rhombohedral Ga₆AlN₃P₄ (R3m, rhombohedral), N_P× (site 2 of 4), pure-element reservoirs, 56-atom supercell / r²SCAN / formation enthalpy: 0.0 eV
Te₂As₂Se, As_Se× in a sheet, pure-element reservoirs, 60-atom supercell / PBEsol / formation enthalpy: 1.1 eV
tetragonal GeSi₃ (P4̄m2, tetragonal), V_Si×, 2g (0, 0.5, 0.25), silicon-rich growth / r²SCAN / formation enthalpy: 3.7 eV
Ag2ZnGeS4 (Pmn21), neutral S vacancy, site 2a at 0 0.38 0.84, S-rich / r²SCAN / formation enthalpy: 1.7 eV
BaMgF4 (Cmc21), neutral Mg vacancy, Mg-rich / r²SCAN / formation enthalpy: 12.7 eV
orthorhombic Cd₄Hg₃Te₇ (Imm2, orthorhombic), Te_Hg× (site 2 of 3), pure-element reservoirs, 28-atom supercell / r²SCAN (remark: doubtful: it includes the strain energy of another functional's geometry) / formation enthalpy: 1.6 eV
InSb2Se, neutral Se-on-In antisite in a sheet, 36-atom cell, from the pure elements / BLYP (remark: doubtful: it includes the strain energy of another functional's geometry) / formation enthalpy: 1.5 eV
Ca2CoPtN (P4/mmm), neutral Co vacancy, 30-atom cell, from the pure elements / MACE-MPA-0 (machine-learned potential) / formation enthalpy: 1.5 eV
chalcopyrite-type ZGP, V_Ge×, Ge-rich / r²SCAN (remark: ends as P on Ge's site beside a vacancy of P) / formation enthalpy: 2.2 eV
tetragonal Fe₃PtNi₄ (I4/mmm, tetragonal), V_Ni×, pure-element reservoirs, 32-atom supercell / MACE-MPA-0 (machine-learned potential) / formation enthalpy: 1.7 eV
tetragonal YNi₄As₂ (P4₂/mnm, tetragonal), V_Y×, pure-element reservoirs, 28-atom supercell / SevenNet-l3i5 (machine-learned potential) / formation enthalpy: 3.0 eV
monoclinic Sn₅Ge₆C (Cm, monoclinic), Cᵢ×, pure-element reservoirs, 36-atom supercell / optB88-vdW (remark: doubtful: it includes the strain energy of another functional's geometry) / formation enthalpy: 1.4 eV
langasite-type barium tantalum gallium silicate, V_O×, O-rich / r²SCAN / formation enthalpy: 4.9 eV
orthorhombic KNaAu₂Se₂ (Amm2, orthorhombic), Naᵢ×, pure-element reservoirs, 24-atom supercell / mBEEF (remark: doubtful: it includes the strain energy of another functional's geometry) / formation enthalpy: 0.8 eV
orthorhombic Sr₂AgGe₃ (Fmmm, orthorhombic), V_Sr×, Wyckoff position 8f (0.25, 0.25, 0.25), in the Sr-rich limit / r²SCAN / formation enthalpy: 3.1 eV
Fe2GaAl (Fm-3m), neutral Fe vacancy, 32-atom cell, from the pure elements / HSE06 (remark: doubtful: it includes the strain energy of another functional's geometry) / formation enthalpy: -4.4 eV
ZrIr7 (Fm-3m), neutral Ir vacancy (next to 12 Ir), 32-atom cell, Ir-rich / HSE06 (remark: doubtful: it includes the strain energy of another functional's geometry) / formation enthalpy: 3.0 eV
orthorhombic TaPt₂ (Cmcm, orthorhombic), V_Pt×, Pt-rich / r²SCAN / formation enthalpy: 2.0 eV
tetragonal tin tetrafluoride (I4/mmm, tetragonal), V_Sn×, Sn-rich / r2SCAN+rVV10 / formation enthalpy: 15.9 eV
hexagonal Mg₆ZnAl (P6̄m2, hexagonal), V_Zn×, pure-element reservoirs, 48-atom supercell / LDA / formation enthalpy: 0.9 eV
YAgSi (P-62m), neutral Ag vacancy, Ag-rich / r²SCAN / formation enthalpy: 1.4 eV
monoclinic W₃MoGe₂Si₆ (Pm, monoclinic), V_Si× (next to 1 Mo, 5 Si and 4 W), pure-element reservoirs, 24-atom supercell / PET-OMAD-S (machine-learned potential) / formation enthalpy: 2.4 eV
rhombohedral In₇GaP₄As₄ (R3m, rhombohedral), V_P× (site 1 of 4), pure-element reservoirs, 48-atom supercell / PET-OMat-S (machine-learned potential) / formation enthalpy: 2.2 eV
SnTeS₄, V_Sn× in a sheet, pure-element reservoirs, 36-atom supercell / PET-OMAD-S (machine-learned potential) (remark: doubtful) / formation enthalpy: 5.2 eV